DFT results

With r2SCAN with spin–orbit coupling, we obtain for holes in the valence band of V2O3(SeO4)2 in No. 15 a Seebeck coefficient at 300 K (doping 1e+18 per cm³) of 722 μV/K, a Seebeck coefficient at 300 K (doping 1e+19 per cm³) of 524 μV/K, a Seebeck coefficient at 300 K (doping 1e+20 per cm³) of 326 μV/K and a Seebeck coefficient at 300 K (doping 1e+21 per cm³) of 130 μV/K.
With HSE06 with spin–orbit coupling, we obtain for conduction electrons in BiCuSe2 in No. 62 a Seebeck coefficient at 300 K (doping 1e+18 per cm³) of -519 μV/K, a Seebeck coefficient at 300 K (doping 1e+19 per cm³) of -330 μV/K, a Seebeck coefficient at 300 K (doping 1e+20 per cm³) of -187 μV/K and a Seebeck coefficient at 300 K (doping 1e+21 per cm³) of -79 μV/K.
With r2SCAN with spin–orbit coupling, we obtain for holes in the valence band of magnesium germanium nitride in No. 122 a Seebeck coefficient at 300 K (doping 1e+18 per cm³) of 594 μV/K, a Seebeck coefficient at 300 K (doping 1e+19 per cm³) of 402 μV/K, a Seebeck coefficient at 300 K (doping 1e+20 per cm³) of 246 μV/K and a Seebeck coefficient at 300 K (doping 1e+21 per cm³) of 130 μV/K.
Calculations on holes in the valence band of SrCa5O6 in No. 12 with r2SCAN with spin–orbit coupling yield a Seebeck coefficient at 300 K (doping 1e+18 per cm³) of 652 μV/K, a Seebeck coefficient at 300 K (doping 1e+19 per cm³) of 454 μV/K, a Seebeck coefficient at 300 K (doping 1e+20 per cm³) of 265 μV/K and a Seebeck coefficient at 300 K (doping 1e+21 per cm³) of 112 μV/K.
Calculations on conduction electrons in SrSb2 in No. 11 with r2SCAN with spin–orbit coupling (remark: The undoped crystal's own electrons and holes change the coefficient by 10 μV/K or more up to 10¹⁹ per cm³ at 300 K, up to 10²⁰ at 600 K and up to 10²⁰ at 900 K, and the second set's often at heavier doping and lower temperature too. Those values hang on the gap, and on giving electrons and holes the same relaxation time. r2SCAN usually makes a gap too narrow. HSE06 gives these bands a gap of 0.07 eV) yield a Seebeck coefficient at 300 K (doping 1e+18 per cm³) of -29 μV/K, a Seebeck coefficient at 300 K (doping 1e+19 per cm³) of -173 μV/K, a Seebeck coefficient at 300 K (doping 1e+20 per cm³) of -171 μV/K and a Seebeck coefficient at 300 K (doping 1e+21 per cm³) of -60 μV/K.
With HSE06 with spin–orbit coupling, we obtain for holes in the valence band of Ba2SrS3 in No. 164 a Seebeck coefficient at 300 K (doping 1e+18 per cm³) of 556 μV/K, a Seebeck coefficient at 300 K (doping 1e+19 per cm³) of 360 μV/K, a Seebeck coefficient at 300 K (doping 1e+20 per cm³) of 183 μV/K and a Seebeck coefficient at 300 K (doping 1e+21 per cm³) of 85 μV/K.
With r2SCAN with spin–orbit coupling, we obtain for holes in CuZn2AlTe4 in I-42m a Seebeck coefficient at 300 K (doping 1e+18 per cm³) of 456 μV/K, a Seebeck coefficient at 300 K (doping 1e+19 per cm³) of 266 μV/K, a Seebeck coefficient at 300 K (doping 1e+20 per cm³) of 108 μV/K and a Seebeck coefficient at 300 K (doping 1e+21 per cm³) of 36 μV/K.
Calculations on holes in the valence band of La2N2Se in No. 15 with HSE06 with spin–orbit coupling yield a Seebeck coefficient at 300 K (doping 1e+18 per cm³) of 593 μV/K, a Seebeck coefficient at 300 K (doping 1e+19 per cm³) of 395 μV/K, a Seebeck coefficient at 300 K (doping 1e+20 per cm³) of 205 μV/K and a Seebeck coefficient at 300 K (doping 1e+21 per cm³) of 44 μV/K.
Calculations on conduction electrons in sodium hydrosulfide in No. 11 with HSE06 with spin–orbit coupling yield a Seebeck coefficient at 300 K (doping 1e+18 per cm³) of -363 μV/K, a Seebeck coefficient at 300 K (doping 1e+19 per cm³) of -176 μV/K and a Seebeck coefficient at 300 K (doping 1e+20 per cm³) of -51 μV/K.
Calculations on conduction electrons in ordered Mg0.5Hg0.5SnAs2 in No. 82 with r2SCAN with spin–orbit coupling (remark: The undoped crystal's own electrons and holes change the coefficient by 10 μV/K or more up to 10¹⁸ per cm³ at 600 K and up to 10¹⁸ at 900 K, and the second set's often at heavier doping and lower temperature too. Those values hang on the gap, and on giving electrons and holes the same relaxation time. r2SCAN usually makes a gap too narrow. HSE06 gives these bands a gap of 0.41 eV) yield a Seebeck coefficient at 300 K (doping 1e+18 per cm³) of -81 μV/K and a Seebeck coefficient at 300 K (doping 1e+19 per cm³) of -36 μV/K.
Calculations on conduction electrons in ordered Sn0.75Ge0.25Te in No. 160 with r2SCAN with spin–orbit coupling (remark: The undoped crystal's own electrons and holes change the coefficient by 10 μV/K or more up to 10¹⁸ per cm³ at 300 K, up to 10¹⁹ at 600 K and up to 10²⁰ at 900 K, and the second set's often at heavier doping and lower temperature too. Those values, of which some even have their sign reversed, hang on the gap, and on giving electrons and holes the same relaxation time. r2SCAN usually makes a gap too narrow. HSE06 gives these bands a gap of 0.17 eV) yield a Seebeck coefficient at 300 K (doping 1e+18 per cm³) of -210 μV/K, a Seebeck coefficient at 300 K (doping 1e+19 per cm³) of -154 μV/K, a Seebeck coefficient at 300 K (doping 1e+20 per cm³) of -93 μV/K and a Seebeck coefficient at 300 K (doping 1e+21 per cm³) of -50 μV/K.
With r2SCAN with spin–orbit coupling, we obtain for holes in the valence band of InMo3Te3 in No. 176 (remark: The undoped crystal's own electrons and holes change the coefficient by 10 μV/K or more up to 10²⁰ per cm³ at 300 K, up to 10²⁰ at 600 K and up to 10²⁰ at 900 K, and the second set's often at heavier doping and lower temperature too. Those values, of which some even have their sign reversed, hang on the overlap, and on giving electrons and holes the same relaxation time. r2SCAN can close a real gap) a Seebeck coefficient at 300 K (doping 1e+18 per cm³) of 22 μV/K, a Seebeck coefficient at 300 K (doping 1e+19 per cm³) of 24 μV/K, a Seebeck coefficient at 300 K (doping 1e+20 per cm³) of 3 μV/K and a Seebeck coefficient at 300 K (doping 1e+21 per cm³) of -15 μV/K.
With HSE06 with spin–orbit coupling, we obtain for holes in Pb2TiO4 in Pnma a Seebeck coefficient at 300 K (doping 1e+18 per cm³) of 614 μV/K, a Seebeck coefficient at 300 K (doping 1e+19 per cm³) of 416 μV/K, a Seebeck coefficient at 300 K (doping 1e+20 per cm³) of 223 μV/K and a Seebeck coefficient at 300 K (doping 1e+21 per cm³) of 67 μV/K.
Calculations on conduction electrons in KSb2(PO4)(SO4)2 in No. 2 with r2SCAN with spin–orbit coupling yield a Seebeck coefficient at 300 K (doping 1e+18 per cm³) of -619 μV/K, a Seebeck coefficient at 300 K (doping 1e+19 per cm³) of -421 μV/K, a Seebeck coefficient at 300 K (doping 1e+20 per cm³) of -224 μV/K and a Seebeck coefficient at 300 K (doping 1e+21 per cm³) of -64 μV/K.
Calculations on holes in TiO2 in Pnma with r2SCAN with spin–orbit coupling yield a Seebeck coefficient at 300 K (doping 1e+18 per cm³) of 728 μV/K, a Seebeck coefficient at 300 K (doping 1e+19 per cm³) of 530 μV/K, a Seebeck coefficient at 300 K (doping 1e+20 per cm³) of 334 μV/K and a Seebeck coefficient at 300 K (doping 1e+21 per cm³) of 156 μV/K.
With r2SCAN with spin–orbit coupling, we obtain for conduction electrons in hexagonal GST in No. 164 (remark: The undoped crystal's own electrons and holes change the coefficient by 10 μV/K or more up to 10¹⁸ per cm³ at 300 K, up to 10¹⁹ at 600 K and up to 10²⁰ at 900 K, and the second set's often at heavier doping and lower temperature too. Those values, of which some even have their sign reversed, hang on the gap, and on giving electrons and holes the same relaxation time. r2SCAN usually makes a gap too narrow. HSE06 gives these bands a gap of 0.25 eV) a Seebeck coefficient at 300 K (doping 1e+19 per cm³) of -144 μV/K, a Seebeck coefficient at 300 K (doping 1e+20 per cm³) of -71 μV/K and a Seebeck coefficient at 300 K (doping 1e+21 per cm³) of -60 μV/K.